Calculated properties

Crystal & Space group & Method & Remark & Result \\
\hline
Fe$_2$V$_3$Nb$_3$ & R3m & r2SCAN+rVV10 & - & cell volume (hexagonal axes, 24 atoms) 335.3 Å³ \\
AgCsO & P$\bar{6}$m2 & r²SCAN & - & cell volume (9 atoms) 243.7 Å³; volume per atom 27.08 Å³ \\
RuFeSr$_2$O$_6$ & Fm$\bar{3}$m & HSE & - & cell volume 481.6 Å³; number of atoms in the cell 40 \\
HfTa2NbC3 & R3m & r²SCAN & - & cell volume (hexagonal axes) 267.8 Å³; number of formula units Z 3 \\
InSb$_2$Te$_4$ & R$\bar{3}$m & r2SCAN+rVV10 & - & cell volume (hexagonal axes, Z = 3) 666.5 Å³ \\
TlScS$_2$O$_8$ & P$\bar{3}$m1 & HSE & - & cell volume 197.2 Å³; number of atoms in the cell 12 \\
In$_2$Ag$_5$F$_{12}$ & C2/m & r²SCAN & - & cell volume 528.2 Å³; number of formula units Z 2 \\
La2Y6AgAu3 & I4mm & MACE-MPA-0 (machine-learned potential) & - & cell volume 659.6 Å³; number of formula units Z 2 \\
Pt$_7$Rh$_2$ & P$\bar{3}$1m & GGA-PBEsol & - & cell volume (9 atoms) 132.3 Å³; volume per atom 14.70 Å³ \\
Sn$_2$SbAs & R$\bar{3}$m & r²SCAN & - & cell volume (hexagonal axes) 315.5 Å³; number of formula units Z 3 \\
AlSbSiSe & P3m1 & SCAN+rVV10 & - & cell volume (Z = 1) 108.3 Å³ \\
IrAgCo$_4$Ti$_2$ & P4/mmm & r²SCAN & - & cell volume (8 atoms) 100.3 Å³; volume per atom 12.54 Å³ \\
In2PAs & P-4m2 & GGA-PBE & - & cell volume 112.0 Å³; number of atoms in the cell 4; volume per atom 28.01 Å³ \\
Be$_2$Pt & Cmcm & r²SCAN & - & cell volume (12 atoms) 126.7 Å³ \\
C15 Rh$_2$Ho & - & vdW-DF2 & - & cell volume (Z = 8) 458.6 Å³; volume per atom 19.11 Å³ \\
Li2ThPt2 & R-3m & r²SCAN & - & cell volume (hexagonal axes, 15 atoms) 276.1 Å³ \\
Pd$_8$Mg$_6$SbAs & P2/m & r²SCAN & - & cell volume 255.7 Å³; number of atoms in the cell 16 \\
Y2S & P4/nmm & r²SCAN & - & cell volume (Z = 2) 154.9 Å³ \\
Zn$_4$Te$_2$SeS & P$\bar{4}$2m & SCAN & - & cell volume 194.4 Å³; number of atoms in the cell 8 \\
Hf2VC3 & P2/m & GGA-PBEsol & - & cell volume (12 atoms) 134.4 Å³; volume per atom 11.20 Å³ \\
Al$_2$PN & P4/mmm & PET-OMAD-S (machine-learned potential) & - & cell volume 49.81 Å³; number of atoms in the cell 4 \\
MoVB$_2$ & Amm2 & r²SCAN & - & cell volume (Z = 2) 77.20 Å³; volume per atom 9.650 Å³ \\
Sn$_2$AgAu & P2$_1$/m & r²SCAN & doubtful: it relaxed to a cell whose proportions differ from the given one's by over 8% & cell volume 177.9 Å³; number of formula units Z 2 \\
antifluorite Na$_2$O & - & PET-MAD-S 1.6 (machine-learned potential) & - & cell volume 165.4 Å³; number of formula units Z 4 \\
B82 InNi$_2$ & - & SevenNet-l3i5 (machine-learned potential) & - & cell volume (Z = 2) 84.16 Å³ \\
Sn$_2$Ir & Fm$\bar{3}$m & r²SCAN & - & cell volume 258.1 Å³; number of formula units Z 4; volume per atom 21.51 Å³ \\
CsFrH$_2$O$_2$ & Cm & GGA-PBEsol & - & cell volume (Z = 2) 217.4 Å³ \\
TiWMn & I4mm & SCAN+rVV10 & - & cell volume (Z = 2) 83.22 Å³; volume per atom 13.87 Å³ \\
gamma-Ti$_3$O$_5$ & - & r2SCAN+U & - & cell volume (32 atoms) 348.8 Å³ \\
cubic TaC & - & GGA-PBEsol & - & cell volume 87.74 Å³; number of formula units Z 4 \\
LiMgN & Pnma & PBE+D3(BJ) & - & cell volume (12 atoms) 123.4 Å³ \\
ZrC & P6$_3$mc & r²SCAN & - & cell volume 262.6 Å³; number of formula units Z 8 \\